First-principles data

## Fe2Rh5Pt (No. 139)
r²SCAN results
unit cell volume (Z = 2): 219.1 Å³

## GaGeSe (C2/m)
r2SCAN+rVV10 results
unit cell volume: 289.0 Å³
number of atoms in the cell: 12

## MgHg3Se4 (No. 6)
PBEsol results
unit cell volume: 226.4 Å³
number of formula units Z: 1

## CsRb2ReO4 (I-4)
LDA results
cell volume V: 322.3 Å³
number of atoms in the cell: 16
volume per atom: 20.15 Å³